{"formula": "BaRh₂F₁₂", "sg": "P1̄, No. 2", "xc": "r2SCAN+rVV10", "energy above hull (E_hull) [meV atom⁻¹]": 0.0, "atomisation energy per atom [eV per atom]": 3.81, "density [g/cm^3]": 4.74}
{"formula": "RaPuF₆", "sg": "R3̄m, No. 166", "xc": "r²SCAN", "energy above hull (E_hull) [meV atom⁻¹]": 54, "atomisation energy per atom [eV per atom]": 5.15, "density [g/cm^3]": 4.28, "formation energy E_f calculated with spin–orbit coupling (SOC) [eV per atom]": -3.929}
{"formula": "C₂₀H₁₆F₈I₄O₄", "sg": "P1̄, No. 2", "xc": "r2SCAN+rVV10", "energy above hull (E_hull) [meV atom⁻¹]": 384, "atomisation energy per atom [eV per atom]": 4.55, "density [g/cm^3]": 2.57, "formation energy E_f calculated with spin–orbit coupling (SOC) [eV per atom]": -0.401}
{"formula": "Cs4AlSbCl12", "sg": "P4/mmm", "xc": "r2SCAN+rVV10", "energy above hull (E_hull) [meV atom⁻¹]": 0.0, "atomisation energy per atom [eV per atom]": 3.28, "density [g/cm^3]": 3.47, "formation energy E_f calculated with spin–orbit coupling (SOC) [eV per atom]": -1.871}
{"formula": "Gd₂V₂O₇", "sg": "C2, No. 5", "xc": "r2SCAN+U", "energy above hull (E_hull) [meV atom⁻¹]": 114, "density [g/cm^3]": 5.36}
{"formula": "K₃PbCd₂F₉", "sg": "P3̄m1, No. 164", "xc": "r²SCAN", "energy above hull (E_hull) [meV atom⁻¹]": 53, "atomisation energy per atom [eV per atom]": 3.68, "density [g/cm^3]": 4.31, "formation energy E_f calculated with spin–orbit coupling (SOC) [eV per atom]": -2.631}
{"formula": "CaAl₂S₄", "sg": "Cccm, No. 66", "xc": "r²SCAN", "energy above hull (E_hull) [meV atom⁻¹]": 14, "atomisation energy per atom [eV per atom]": 4.64, "density [g/cm^3]": 2.40}
{"formula": "PbPa₂NpO₈", "sg": "I4̄m2, No. 119", "xc": "r²SCAN", "energy above hull (E_hull) [meV atom⁻¹]": 29, "atomisation energy per atom [eV per atom]": 6.93, "density [g/cm^3]": 10.47, "formation energy E_f calculated with spin–orbit coupling (SOC) [eV per atom]": -3.363}